First-principles data

Crystal & Space group & Functional & Result \\
\hline
Sn$_{2}$PbO$_{6}$ & Cm & SevenNet-l3i5 (machine-learned potential) & cell volume (Z = 2) 251.2 Å³; volume per atom 13.96 Å³ \\
La$_{2}$AsSe & Pmmn & BEEF-vdW & cell volume (Z = 2) 235.8 Å³ \\
hcp Y & P63/mmc & GGA-PBE & cell volume 65.64 Å³; number of atoms in the cell 2 \\
Nb$_{3}$Mo$_{5}$ & Amm2 & PET-OMat-S (machine-learned potential) & cell volume 266.3 Å³; number of formula units Z 2; volume per atom 16.64 Å³ \\
CoGaAl & Pnma & r²SCAN & cell volume 176.2 Å³; number of atoms in the cell 12 \\
Cd$_{2}$HgS$_{2}$Se & Imm2 & r²SCAN & cell volume (Z = 2) 320.4 Å³ \\
Al$_{4}$As$_{3}$P & Pm$\bar{3}$m & rSCAN & cell volume 140.5 Å³; number of formula units Z 1 \\
Au$_{4}$Li & R$\bar{3}$m & SevenNet-l3i5 (machine-learned potential) & cell volume (hexagonal axes, Z = 3) 261.5 Å³ \\